Task: estimate the r²SCAN+rVV10 result for orthorhombic NaLi2Ti8Ga7Al2 [Cmcm, #63].
Answer: unit-cell volume (160 atoms) 2674 Å³

Task: estimate the GGA-PBEsol result for Pb2Sn2MgTe5 [R3m].
Answer: unit-cell volume (hexagonal axes) 931.1 Å³ and number of atoms in the cell 30